DFT results

MgGa2Ge2O8 in Cmce; r2SCAN; electron effective mass m*: 0.30 m0
U2SiAs in C2/m; r2SCAN; formation enthalpy: -0.8 eV atom⁻¹
ScO(OH) in R3m; r2SCAN+rVV10; volume: 10 A^3/atom
NbWAlC in P63mc; PBEsol (remark: without LO-TO splitting); highest Γ-point phonon frequency: 675 cm⁻¹
Gd2OCl4 in P21/m; r2SCAN; ρ_calc: 4.84 g/cm3; energy relative to competing phases: 43 meV/atom; atomisation energy per atom: 5.19 eV atom⁻¹
cubic ZnTe, P = 1 GPa; PBEsol; calculated band gap: 1.3 eV [measured: ZnTe (zinc blende, F-43m) at ambient pressure: band gap = 2.25 eV]
CuTaW2 in P4mm; r2SCAN; DOS within ~0.2 eV of E_F: 0.395 states/eV per atom; Fermi velocity averaged over the Fermi surface: 3.836 10⁵ m/s; isotropic shear modulus μ (Hill approximation): 107.0 GPa; Young's modulus (Voigt–Reuss–Hill average): 281.0 GPa; C11: 387.6 GPa; C12: 198.1 GPa
TiNi2Sn in Fm-3m, at 6 GPa; PET-OMAD-S (machine-learned potential); isotropic shear modulus μ (Hill approximation): 45.53 GPa; Young's modulus (Voigt–Reuss–Hill average): 126.3 GPa; C11: 210.0 GPa; C12: 175.7 GPa; C44: 85.40 GPa; Hill-averaged Poisson ratio: 0.388
BaSrZn4P4 in P4/mmm; PBE0; volume: 21 A^3/atom
Bi2Sb4Se6Te3 in C2/m, sheet, 2 layers; r2SCAN+D3(BJ); directionally averaged hole effective mass (harmonic mean): 2.093 m0
TaO2Br in Cmcm; r2SCAN+rVV10; volume: 17 A^3/atom
LiMgMn6O8 in Fm-3m; r2SCAN; maximum local moment m_max: 4.05 Bohr magnetons; magnetisation μ_0M: 0.69 T; magnitude of the spin polarization at the Fermi level: 26 %; energy of the lowest non-ferromagnetic order relative to the ferromagnetic state: -57 meV per magnetic atom